Simulation summary

YAlIrO6 [P-31c] by DFT-r2SCAN => energy above hull 18 meV/atom, cohesive energy 5.87 eV/atom, density 6.35 g/cm³, formation energy with spin-orbit coupling -2.340 eV/atom, cohesive energy with spin-orbit coupling 5.80 eV/atom
Ni2Tl3F7 [Cmmm, No. 65] by r2SCAN+U+rVV10 => layer ionisation energy 5.94 eV, layer electron affinity 2.03 eV, layer thickness between outermost nuclei 8.27 Å, layer spacing in the crystal 11.00 Å, shortest contact between layers 3.46 Å
TiRa2O4 [Pnma, No. 62] by DFT-HSE06 => volume 18.9 Å³ per atom
Cu5Pd [C2/m, No. 12] by DFT-r2SCAN => mean Bader charge (Pd) -0.41 e, mean Bader charge (Cu) 0.08 e
Ce2NaRb3Te6 [C2/m, No. 12] by r2SCAN+rVV10 shifted to the HSE06 gap => calculated onset above band gap 0.11 eV, onset of direct absorption at 10 per μm 1.68 eV, direct absorption at 589 nm 24 per μm, efficiency of an ideal solar cell 0.5 μm thick by direct absorption 28.9 %
CoK2CsO2 [I4/mmm, No. 139], neutral Cs interstitial, 30-atom simulation cell by DFT-r2SCAN => largest spin moment on one atom 1.787 μB
antiperovskite InSc3N, neutral Sc vacancy, Sc-rich by DFT-r2SCAN => unrelaxed formation energy 2.68 eV, change of net moment 0.0 μB
Rb2PbHg2Se4 [C2/m] by r2SCAN+rVV10 => field gradient Vzz (Rb) -0.69 ×10²¹ V/m², field gradient's asymmetry (Rb) 0.53, quadrupole coupling size (Rb) 2.23 MHz, highest NQR line (Rb) 1.17 MHz, field gradient Vzz (Pb) 28.0 ×10²¹ V/m², field gradient's asymmetry (Pb) 0.04